Na<sub>2</sub>MgS<sub>2</sub> (P-4m2, No. 115); PBEsol+D3(BJ); unit cell volume: 118.7 Å³; number of atoms in the cell: 5; volume per atom: 23.73 Å³
SnSi<sub>3</sub> (R-3m, No. 166); r2SCAN; volume of the unit cell (hexagonal axes): 564.8 Å³; number of formula units Z: 6
Cu<sub>2</sub>SnO<sub>5</sub> (P1, No. 1); r2SCAN+rVV10; unit-cell volume (40 atoms): 459.2 Å³
InAl<sub>2</sub>Sb<sub>3</sub> (Imm2, No. 44); PBE; unit cell volume (Z = 2): 385.6 Å³
LiNbS3 (R3c); r2SCAN; unit-cell volume (hexagonal axes): 585.7 Å³; number of atoms in the cell: 30
Co<sub>2</sub>Ni<sub>8</sub>Ge (C2/m, No. 12); r2SCAN; cell volume: 236.9 Å³; number of formula units Z: 2
Pd<sub>2</sub>GaPb<sub>3</sub> (Fmm2, No. 42); HSEsol; unit-cell volume: 503.7 Å³; number of atoms in the cell: 24
PdAg<sub>4</sub>Cd<sub>2</sub>In (R-3m, No. 166); MACE-MPA-0 (machine-learned potential); cell volume V (hexagonal axes): 453.0 Å³; number of atoms in the cell: 24; volume per atom: 18.88 Å³